DFT results

At the r2SCAN level, MnRb3H6 (space group Fm-3m, no. 225) shows a crystal binding energy relative to isolated atoms of 2.14 eV per atom and a ρ of 3.21 g cm⁻³.

According to r2SCAN+rVV10, AcAsSe (space group #129) has a crystal binding energy relative to isolated atoms of 4.92 eV per atom, a ρ of 7.66 g cm⁻³ and a DFT+SOC formation energy of -1.723 eV per atom.

According to r2SCAN, RbNiU2S4 (space group Cmcm) has a crystal binding energy relative to isolated atoms of 5.11 eV per atom, a ρ of 6.69 g cm⁻³ and a DFT+SOC formation energy of -1.584 eV per atom.

At the r2SCAN+rVV10 level, intermetallic Ba<sub>6</sub>RhPd (space group #12) shows a crystal binding energy relative to isolated atoms of 3.21 eV per atom and a ρ of 4.47 g cm⁻³.

According to AFQMC, strontium acetylide-II (space group #15) has a crystal binding energy relative to isolated atoms of 5.736 eV per atom.

According to r2SCAN+rVV10, InNpI4 (space group C2/c) has a crystal binding energy relative to isolated atoms of 3.29 eV per atom, a ρ of 5.37 g cm⁻³ and a DFT+SOC formation energy of -1.005 eV per atom.

At the r2SCAN level, intermetallic Sr<sub>2</sub>Ca<sub>3</sub> (space group #43) shows a crystal binding energy relative to isolated atoms of 1.93 eV per atom and a ρ of 2.02 g cm⁻³.

At the r2SCAN level, Be2Am2GeO7 (space group P-421m) shows a crystal binding energy relative to isolated atoms of 5.83 eV per atom, a ρ of 8.17 g cm⁻³ and a DFT+SOC formation energy of -2.859 eV per atom.

According to r2SCAN, sodium magnesium neptunium selenide (Na<sub>2</sub>MgNpSe<sub>4</sub>) (space group #10) has a crystal binding energy relative to isolated atoms of 3.85 eV per atom, a ρ of 5.25 g cm⁻³ and a DFT+SOC formation energy of -1.551 eV per atom.

At the r2SCAN+rVV10 level, Ba<sub>6</sub>As<sub>2</sub>P (space group #14) shows a crystal binding energy relative to isolated atoms of 3.62 eV per atom and a ρ of 4.24 g cm⁻³.

At the r2SCAN level, La4FeZn3 (space group P4/mmm) shows a crystal binding energy relative to isolated atoms of 3.24 eV per atom and a ρ of 6.43 g cm⁻³.

At the r2SCAN+rVV10 level, calcium silver fluoride (CaAg<sub>2</sub>F<sub>6</sub>) (space group #2) shows a crystal binding energy relative to isolated atoms of 3.82 eV per atom and a ρ of 5.08 g cm⁻³.